Simulation summary

At the r²SCAN level, D023-ZrGa3 shows a ΔE_hull of 0.0 meV per atom, a cohesive energy (E_coh) of 4.07 eV atom⁻¹, a density of states at the Fermi level of 0.21 per eV per atom, a bare Sommerfeld coefficient of 2.00 mJ/(mol K²) and a density ρ of 7.32 g/cm³. In the lab, ZrGa3 (tetragonal, I4/mmm) shows a Sommerfeld coefficient of 2.5 mJ/(mol K²).
At the PBEsol+DMFT level, TaPd2Zn (P4/mmm) shows an electronic heat capacity coefficient of 4.124 mJ/(mol K²).
According to r²SCAN, LaMgNi2As2 (P-3m1) has a ΔE_hull of 37 meV per atom, a cohesive energy (E_coh) of 4.30 eV atom⁻¹, a density of states at the Fermi level of 0.48 per eV per atom, a bare Sommerfeld coefficient of 6.84 mJ/(mol K²) and a density ρ of 6.88 g/cm³.
According to r²SCAN, Y4Rh2In5 (P2/m) has a ΔE_hull of 65 meV per atom, a cohesive energy (E_coh) of 4.28 eV atom⁻¹, a density of states at the Fermi level of 0.54 per eV per atom, a bare Sommerfeld coefficient of 14.1 mJ/(mol K²) and a density ρ of 7.12 g/cm³.
At the r²SCAN level, Cr2N (Pbcn) shows a ΔE_hull of 127 meV per atom, a cohesive energy (E_coh) of 4.37 eV atom⁻¹, a density of states at the Fermi level of 0.15 per eV per atom, a bare Sommerfeld coefficient of 1.02 mJ/(mol K²) and a density ρ of 6.26 g/cm³. In experiments on Cr2N (P-31m), the density is 6.51 g/cm³ (X-ray density). In experiments on Cr2N (hexagonal, P-31m), the cohesive energy is 4.78 eV per atom (atomization enthalpy at 298 K, thermochemical cycle).
At the r²SCAN level, Ca3GaN (Pm-3m) shows a ΔE_hull of 49 meV per atom, a cohesive energy (E_coh) of 3.48 eV atom⁻¹, a density of states at the Fermi level of 0.61 per eV per atom, a bare Sommerfeld coefficient of 7.15 mJ/(mol K²) and a density ρ of 2.96 g/cm³.
At the r²SCAN, harmonic level, Ti5C4N (R-3m) shows a lattice vibrational entropy (r2SCAN, T = 298 K) of 129 J/(mol K), a r2SCAN maximum zone-center phonon frequency without the nonanalytic correction of 734 cm⁻¹, a softest unstable phonon frequency calculated with the r2SCAN functional (negative, or 0 if there is none) of 0 cm⁻¹, a lowest Γ-point optical phonon frequency (r2SCAN, negative if imaginary) of 137 cm⁻¹, an average phonon frequency ⟨ω⟩ calculated with r2SCAN of 440 cm⁻¹ and a ZPVE (r²SCAN) of 81.8 meV per atom.
According to PBEsol+DMFT, ScCrIr6 (P4/mmm) has an electronic heat capacity coefficient of 13.256 mJ/(mol K²).
According to r²SCAN+rVV10, Cs2PaCl6 (Fm-3m) has a constant-volume heat capacity at 50 K of 119.7 J/(mol K), a constant-volume heat capacity at 100 K of 171.9 J/(mol K), a constant-volume heat capacity at 200 K of 206.1 J/(mol K), a constant-volume heat capacity at 298 K of 215.1 J/(mol K), a constant-volume heat capacity at 600 K of 222.3 J/(mol K) and a constant-volume heat capacity at 1000 K of 223.2 J/(mol K).
According to r²SCAN+rVV10, Ag2SbTe3 (Immm) has a ΔE_hull of 22 meV per atom, a cohesive energy (E_coh) of 2.85 eV atom⁻¹, a density of states at the Fermi level of 0.51 per eV per atom, a bare Sommerfeld coefficient of 7.14 mJ/(mol K²), a density ρ of 7.55 g/cm³ and a formation energy with SOC of -0.069 eV atom⁻¹.
According to r²SCAN+rVV10, quasi-harmonic to first order, at constant pressure, with the electrons' part, if any, Cs2GeSe3 (C2/m) has a r2SCAN isobaric heat capacity at 300 K of 148.2 J/(mol K).
At the GGA-PBEsol level, Sc2InGaN4 (R-3m) shows a S(298.15 K) of 154.40 J/(mol K).
According to r²SCAN, BaNbO2N (P4mm) has a 50 K vibrational entropy of 9.0 J/(mol K), a 100 K vibrational entropy of 32.0 J/(mol K), a 200 K vibrational entropy of 78.0 J/(mol K), a 298 K vibrational entropy of 114.5 J/(mol K), a 600 K vibrational entropy of 191.0 J/(mol K) and a 1000 K vibrational entropy of 252.0 J/(mol K).
According to r²SCAN, Pd4CuSb2 (P4/mmm) has a ΔE_hull of 59 meV per atom, a cohesive energy (E_coh) of 3.95 eV atom⁻¹, a density of states at the Fermi level of 0.45 per eV per atom, a bare Sommerfeld coefficient of 7.49 mJ/(mol K²), a density ρ of 10.01 g/cm³ and a formation energy with SOC of -0.315 eV atom⁻¹.
According to r²SCAN, Y3Pd2AuIn3 (P-62m) has a ΔE_hull of 32 meV per atom, a cohesive energy (E_coh) of 4.34 eV atom⁻¹, a density of states at the Fermi level of 0.57 per eV per atom, a bare Sommerfeld coefficient of 12.15 mJ/(mol K²), a density ρ of 8.51 g/cm³ and a formation energy with SOC of -0.880 eV atom⁻¹.
At the r²SCAN level, Ca2NiPd3As4 (P-4m2) shows a ΔE_hull of 66 meV per atom, a cohesive energy (E_coh) of 3.99 eV atom⁻¹, a density of states at the Fermi level of 0.45 per eV per atom, a bare Sommerfeld coefficient of 10.7 mJ/(mol K²) and a density ρ of 6.80 g/cm³.